rock-salt neodymium monoselenide (#225) by hybrid DFT (HSE06) (remark: other calculations of this phase find no net moment) → magnetic moment 3.29 μB/formula unit
In2Ag2TeSe3 (#5) by r²SCAN+rVV10 → net moment per formula unit 0.00 μB
lanthanum bismuth tin sulfide LaBiSnS5 (#58) by r²SCAN+rVV10 → total spin moment 0.00 μB per formula unit
Rh-Be compound RhBe2 (#227) by DFT-PBEsol → net magnetic moment per f.u. 0.00 μB
Ti-Co-Pt-In compound TiCoPtIn (#216) by DFT (r2SCAN) → net magnetic moment 1.98 μB/formula unit
Sn3CrGe8Te12 (#8) by r²SCAN+rVV10 → magnetic moment per formula unit 4.03 μB
beryllium aluminum oxide (#227) by DFT-PBEsol → total magnetic moment 0.00 μB per formula unit
barium copper palladium oxide Ba2CuPdO4 (#38) by r²SCAN+rVV10 → net magnetic moment 0.00 μB per formula unit